Computed values

Crystal & Symmetry & Theory & Result \\
\hline
AgTaO₃ & R3c & r2SCAN & elastic constant (C11) 294 GPa; elastic constant (C12) 115 GPa; elastic constant (C13) 139 GPa; elastic constant (C33) 279 GPa; elastic constant (C44) 67.7 GPa; elastic constant (C14) -18.5 GPa \\
CaMgNiH₄ & P2₁3 & r2SCAN & elastic constant (C11) 92.9 GPa; elastic constant (C12) 30.0 GPa; elastic constant (C44) 33.4 GPa \\
alpha-P₄S₄ & - & r2SCAN+rVV10 & elastic constant (C11) 22.0 GPa; elastic constant (C12) 8.8 GPa; elastic constant (C13) 6.5 GPa; elastic constant (C22) 17.5 GPa; elastic constant (C23) 12.3 GPa; elastic constant (C33) 19.9 GPa \\
SrCrO₃ & P2₁/m & r2SCAN+U & elastic constant (C46) -4.5 GPa \\
KHoP₄O₁₂ & C2/c & r2SCAN & elastic constant (C11) 100 GPa; elastic constant (C12) 2.6 GPa; elastic constant (C13) 15.8 GPa; elastic constant (C22) 68.1 GPa; elastic constant (C23) 26.6 GPa; elastic constant (C33) 113 GPa \\
SrAgAl₃ & Cmcm & r2SCAN & elastic constant (C11) 69.7 GPa; elastic constant (C12) 70.4 GPa; elastic constant (C13) 49.7 GPa; elastic constant (C22) 83.6 GPa; elastic constant (C23) 38.8 GPa; elastic constant (C33) 102 GPa \\
InAl₈ & I4/mmm & r2SCAN & elastic constant (C11) 117 GPa; elastic constant (C12) 71.4 GPa; elastic constant (C13) 58.6 GPa; elastic constant (C33) 133 GPa; elastic constant (C44) 29.5 GPa; elastic constant (C66) 24.3 GPa \\
benitoite-type KMgP₃O₉ & - & r2SCAN & elastic constant (C11) 121 GPa; elastic constant (C12) 30.3 GPa; elastic constant (C13) 38.6 GPa; elastic constant (C33) 117 GPa; elastic constant (C44) 35.1 GPa \\
Ca₂MgCu₃Ga₄ & P4̄m2 & r2SCAN & elastic constant (C11) 93.9 GPa; elastic constant (C12) 48.8 GPa; elastic constant (C13) 59.7 GPa; elastic constant (C33) 104 GPa; elastic constant (C44) 38.8 GPa; elastic constant (C66) 36.3 GPa \\
Cu3SbS3 & P212121 & r2SCAN & elastic constant (C11) 56.4 GPa; elastic constant (C12) 35.1 GPa; elastic constant (C13) 38.3 GPa; elastic constant (C22) 49.1 GPa; elastic constant (C23) 44.0 GPa; elastic constant (C33) 96.1 GPa \\
CuH₁₀As₄O₁₆ & P1̄ & r2SCAN+rVV10 & elastic constant (C44) 23.8 GPa; elastic constant (C55) 20.0 GPa; elastic constant (C66) 23.7 GPa; elastic constant (C14) 5.1 GPa; elastic constant (C15) -7.9 GPa; elastic constant (C16) -1.0 GPa \\
TbMn₄Al₈ & I4/mmm & r2SCAN & elastic constant (C11) 239 GPa; elastic constant (C12) 28.9 GPa; elastic constant (C13) 33.2 GPa; elastic constant (C33) 200 GPa; elastic constant (C44) 76.2 GPa; elastic constant (C66) 71.8 GPa \\
SrPTe₃ & P2₁/c & r2SCAN+rVV10 & elastic constant (C46) -3.8 GPa \\
Mn2Si(P2O7)2 & C2/c & r2SCAN+U & elastic constant (C44) 32.8 GPa; elastic constant (C55) 54.5 GPa; elastic constant (C66) 47.6 GPa; elastic constant (C15) -19.1 GPa; elastic constant (C25) -12.1 GPa; elastic constant (C35) -3.2 GPa \\
orthorhombic Ca₃AsN & - & r2SCAN & elastic constant (C44) 51.1 GPa; elastic constant (C55) 50.4 GPa; elastic constant (C66) 51.8 GPa \\
cubic ZnZrF₆ & - & r2SCAN & elastic constant (C11) 193 GPa; elastic constant (C12) 39.2 GPa; elastic constant (C44) 17.6 GPa \\
CsCrCl3 & C2/c & r2SCAN+U+rVV10 & elastic constant (C44) 4.1 GPa; elastic constant (C55) 7.2 GPa; elastic constant (C66) 12.6 GPa; elastic constant (C15) 0.4 GPa; elastic constant (C25) -0.4 GPa; elastic constant (C35) -4.0 GPa \\
BaZnCo₂F₈ & P1̄ & r2SCAN+U & elastic constant (C44) 25.1 GPa; elastic constant (C55) 28.2 GPa; elastic constant (C66) 39.4 GPa; elastic constant (C14) 6.1 GPa; elastic constant (C15) -12.2 GPa; elastic constant (C16) 8.2 GPa \\
PrScO3 & Pnma & r2SCAN & elastic constant (C44) 90.4 GPa; elastic constant (C55) 85.4 GPa; elastic constant (C66) 105 GPa \\
MnW₂Se₂S₄ & Pc & r2SCAN+rVV10 & elastic constant (C46) -4.9 GPa \\
BaCuP & P6̄m2 & r2SCAN & elastic constant (C11) 129 GPa; elastic constant (C12) 36.7 GPa; elastic constant (C13) 30.0 GPa; elastic constant (C33) 121 GPa; elastic constant (C44) 34.6 GPa \\
Ti₈Mo₂Ir & C2/m & r2SCAN & elastic constant (C11) 226 GPa; elastic constant (C12) 117 GPa; elastic constant (C13) 112 GPa; elastic constant (C22) 240 GPa; elastic constant (C23) 103 GPa; elastic constant (C33) 237 GPa \\
Ta2Pd3Se8 & Pbam & r2SCAN & elastic constant (C44) 8.4 GPa; elastic constant (C55) 12.4 GPa; elastic constant (C66) 26.4 GPa \\
C₁₀H₆Cl₄O₂P₂ & P2₁ & r2SCAN+rVV10 & elastic constant (C44) 6.3 GPa; elastic constant (C55) 7.2 GPa; elastic constant (C66) 7.1 GPa; elastic constant (C15) 0.4 GPa; elastic constant (C25) 2.4 GPa; elastic constant (C35) -2.1 GPa \\